- tetragonal AlAgSiTe₄ [I4̄]: r2SCAN cell volume V (14 atoms) 436.0 Å³
- tetragonal magnesium mercury telluride (Mg₃Hg₂Te₅) [I4̄m2]: PET-MAD-S 1.6 (machine-learned potential) cell volume V 688.8 Å³, number of atoms in the cell 20